DFT results

PET-OMAD-S (machine-learned potential) gives Pb4HgTeSe4 [I4/m, no. 87] a volume of the unit cell of 563.9 Å³, a number of formula units Z of 2 and a volume per atom of 28.20 Å³.

r2SCAN meta-GGA gives Zr2Cu [Fddd] a volume of the unit cell of 915.8 Å³ and a number of formula units Z of 16.

DFT (PBE) predicts that SiSn [Pm-3m] has a volume of the unit cell (2 atoms) of 44.25 Å³.

DFT (PBE) predicts that LiRuP [P-62m] has a volume of the unit cell (Z = 3) of 114.9 Å³ and a volume per atom of 12.77 Å³.

r2SCAN meta-GGA predicts that Rh4PtGa12 [Amm2, no. 38] has a volume of the unit cell of 572.2 Å³, a number of formula units Z of 2 and a volume per atom of 16.83 Å³.

DFT-LDA predicts that CaTlInBr4 [Cm, no. 8] has a volume of the unit cell (14 atoms) of 435.7 Å³ and a volume per atom of 31.12 Å³.

DFT-LDA predicts that AgCuGa2 [I-4m2, no. 119] has a volume of the unit cell of 116.0 Å³ and a number of formula units Z of 2.

EAM (force field) gives Cu3Ni [Pm-3m] a volume of the unit cell of 47.05 Å³ and a number of formula units Z of 1.

r2SCAN+U predicts that Ag2TiMoO6 [R3] has a volume of the unit cell (hexagonal axes, Z = 3) of 350.4 Å³.

r2SCAN+rVV10 gives Pb2ZnF6 [Cmce] a volume of the unit cell of 483.1 Å³, a number of formula units Z of 4 and a volume per atom of 13.42 Å³.

r2SCAN meta-GGA gives cubic double perovskite Ba2YNbO6 a volume of the unit cell (40 atoms) of 605.6 Å³ and a volume per atom of 15.14 Å³.

r2SCAN meta-GGA predicts that Ga8Sn2O15 [C2/c, no. 15] has a volume of the unit cell (100 atoms) of 1049 Å³.

r2SCAN meta-GGA predicts that WNiIr [P2_1/m, no. 11] has a volume of the unit cell of 81.00 Å³ and a number of formula units Z of 2.

r2SCAN+U gives Cs4BiCu6SbF22 [Pm] a volume of the unit cell (34 atoms) of 569.2 Å³.

r2SCAN meta-GGA gives AcAu4Zn6 [P-6m2] a volume of the unit cell (Z = 1) of 202.5 Å³.

r2SCAN meta-GGA predicts that NaAc2InS5 [Cmc2_1, no. 36] has a volume of the unit cell of 892.4 Å³, a number of atoms in the cell of 36 and a volume per atom of 24.79 Å³.